Simulation summary

Task: estimate the r²SCAN+rVV10 with HSE06 band edges result for a Te-on-Se antisite in kawazulite (Bi$_2$Te$_2$Se) (at the chemical potential limit most favorable to the defect).
Answer: energy of defect formation with the Fermi level at the gap centre 0.15 eV

Q: What does r²SCAN with HSE06 band edges give for substitutional F on the Se site in wurtz-stannite Cu$_2$MgSiSe$_4$ (Wyckoff site 4b, x = 0.23, y = 0.84, z = 0.87, growth conditions minimizing the defect formation energy)?
A: The energy of defect formation with the Fermi level at the gap centre is 2.41 eV.

Task: estimate the r²SCAN with HSE06 band edges result for substitutional N on the S site in ordered Ge$_{0.5}$Si$_{0.5}$S$_2$ in I-4 (at the chemical potential limit most favorable to the defect).
Answer: energy of defect formation with the Fermi level at the gap centre 2.36 eV

Task: estimate the r²SCAN with HSE06 band edges result for F on S's site in Mg5CdS6 in C2/m (site 4i at 0.24 0 0.76, in the growth that favours it most).
Answer: energy of defect formation with the Fermi level at the gap centre 0.88 eV

Q: What does r²SCAN with HSE06 band edges give for substitutional Si on the Al site in GaAl$_2$As$_3$ in Cc (4a site (0.0, 0.25, 0.5), most favorable growth conditions for the defect) (remark: further charges may be stable)?
A: The energy of defect formation with the Fermi level at the gap centre is 0.42 eV.

Task: estimate the r²SCAN+rVV10 with HSE06 band edges result for Cl vacancy in Rb2CdCl4 in I4/mmm (site 4e at 0 0 0.16, in the growth that favours it most).
Answer: energy of defect formation with the Fermi level at the gap centre -0.13 eV

Task: estimate the r²SCAN with HSE06 band edges result for the Mg self-interstitial in Bi$_2$MgO$_6$ in P4$_2$/mnm (reservoirs: phases into which the host would decompose) (remark: further charges may be stable).
Answer: energy of defect formation with the Fermi level at the gap centre -1.07 eV

Task: estimate the r²SCAN with HSE06 band edges result for a Sb-on-Mg antisite in wurtzite-derived Mg$_2$SbN$_3$ in Cmc2$_1$ (reservoirs: phases into which the host would decompose) (remark: further charges may be stable).
Answer: energy of defect formation with the Fermi level at the gap centre 2.02 eV

Task: estimate the r²SCAN+rVV10 with HSE06 band edges result for a S-on-Sn antisite in SnS$_2$ in R-3m (3a site (0, 0, 0), most favorable growth conditions for the defect).
Answer: energy of defect formation with the Fermi level at the gap centre 1.85 eV

Task: estimate the r²SCAN with HSE06 band edges result for N on O's site in HfAs8O18 in C2/c (site 8f at 0.05 0.46 0.15, in the growth that favours it most).
Answer: energy of defect formation with the Fermi level at the gap centre 3.48 eV

Task: estimate the r²SCAN with HSE06 band edges result for In on Cd's site in CdZnO2 in Pna21 (in the growth that favours it most) (remark: Its formation energy is below zero at every Fermi level, so either the crystal takes up this defect in bulk, or a competing phase that would limit it isn't listed).
Answer: energy of defect formation with the Fermi level at the gap centre -1.16 eV

Q: What does r²SCAN with HSE06 band edges give for substitutional In on the Sn site in MgAgAs-type ScAuSn (at the chemical potential limit most favorable to the defect) (remark: Its formation energy is below zero at every Fermi level, so either the crystal takes up this defect in bulk, or a competing phase that would limit it isn't listed)?
A: The energy of defect formation with the Fermi level at the gap centre is -0.24 eV.

Task: estimate the r²SCAN+rVV10 with HSE06 band edges result for As on S's site in Ge2P2S6 in Pc (site 2a at 0.2 0.07 0.34, in the growth that favours it most).
Answer: energy of defect formation with the Fermi level at the gap centre 0.69 eV

Task: estimate the r²SCAN with HSE06 band edges result for substitutional Cr on the Te site in YAlTeO$_6$ in P-31c (at the chemical potential limit most favorable to the defect) (remark: further charges may be stable).
Answer: energy of defect formation with the Fermi level at the gap centre 1.95 eV

Task: estimate the r²SCAN+rVV10 with HSE06 band edges result for an interstitial H atom in Rb$_3$Pr$_3$P$_4$S$_{16}$ in P-1 (at the chemical potential limit most favorable to the defect).
Answer: energy of defect formation with the Fermi level at the gap centre 1.41 eV

Q: What does r²SCAN+rVV10 with HSE06 band edges give for a P monovacancy in CdIn$_4$P$_4$Se in R3m (3a site (0, 0, 0.05), most favorable growth conditions for the defect) (remark: further charges may be stable)?
A: The energy of defect formation with the Fermi level at the gap centre is 1.58 eV.